PBEsol run on A-type europia finished: net magnetic moment = 12.0 μB per formula unit
r²SCAN run on FePd₂ (space group P3̄m1, no. 164) finished: net moment per formula unit = 3.8 μB
PBE+U run on Gd4Pd4Ga2Si (space group C2/c) (remark: another spin order may be lower) finished: net magnetic moment = 29.24 μB per formula unit
r²SCAN run on Mg₂O₈Pt₃ (space group P6₃mc, no. 186) finished: total magnetic moment = 0.00 μB per formula unit
MS0 run on USb (space group Pm-3m) finished: net magnetic moment = 2.92 μB per formula unit
r²SCANh run on F₄GeMn (space group R3̄m, no. 166) (remark: another spin order may be lower) finished: total spin moment per formula unit = 5.00 μB
r²SCAN run on Ca₃Ga₂O₁₂Ti₃ (space group Ia3̄d, no. 230) finished: net magnetic moment = 0.00 μB per formula unit
r²SCAN+rVV10 run on Mn7Ge3 (space group I4/mmm) finished: net magnetic moment = 0.00 μB/formula unit